DFT results

- calcium metavanadate in C2/m: r²SCAN+rVV10 unit cell volume 242.3 Å³, number of formula units Z 2
- MoPbF6 in P312: GGA-PBEsol unit cell volume (Z = 1) 136.0 Å³
- Ti4Fe5CoGa2 in Amm2: GGA-PBE (remark: doubtful) unit cell volume (24 atoms) 318.4 Å³
- In4Al3P6Bi in Cm: GGA-PBEsol unit cell volume (Z = 2) 685.4 Å³
- CuIn2Pd5 in I4/mmm: GGA-PBEsol unit cell volume 245.3 Å³, number of atoms in the cell 16
- Fe6Al2SnSi3 in P3m1: GGA-PBE unit cell volume (12 atoms) 169.8 Å³
- LaO in F-43m: GGA-PBE unit cell volume (8 atoms) 182.8 Å³
- gamma′-GaNi3: r²SCAN+rVV10 unit cell volume 43.88 Å³, number of formula units Z 1
- OsHBr2Cl4 in C2/m: CHGNet 0.3.0+D3(BJ) (machine-learned potential) unit cell volume 390.6 Å³, number of formula units Z 2, volume per atom 24.41 Å³
- Ta3W4Ti in Pmm2: GGA-PBEsol unit cell volume (8 atoms) 133.4 Å³
- HgMgSrBaN in Pmmm: PET-OMat-S (machine-learned potential) unit cell volume (Z = 3) 406.1 Å³
- SnCd4Se5 in I4/mmm: GGA-PBEsol unit cell volume (20 atoms) 462.3 Å³